Computed values

With HSE06+SOC, we obtain for free carriers (electrons) in Ge1 Sc2 Te4 in No. 12 a Seebeck coefficient at 600 K and a carrier concentration of 1e+18 cm⁻³ of -588 μV/K, a Seebeck coefficient at 600 K and a carrier concentration of 1e+19 cm⁻³ of -401 μV/K, a Seebeck coefficient at 600 K and a carrier concentration of 1e+20 cm⁻³ of -216 μV/K and a Seebeck coefficient at 600 K and a carrier concentration of 1e+21 cm⁻³ of -64 μV/K.
Calculations on the (110) surface plane of Co1 In1 Rh1 Sc1 in No. 216 (film thickness 8.8 Å) with DFT-HSE06 yield a density of states N(E) averaged over approximately E_F ± 0.2 eV of 0.404 states/eV per atom.
Calculations on N1 S3 Sm3 in No. 62 with DFT-r2SCAN yield a m_h* (∥ c) of 0.85 mₑ, a hole effective mass along b of 2.4 mₑ and a hole effective mass along the a axis of 2.6 mₑ.
Calculations on Al2 Ge4 Mo3 in No. 5 with DFT-r2SCAN yield a C46 of -2.3 GPa.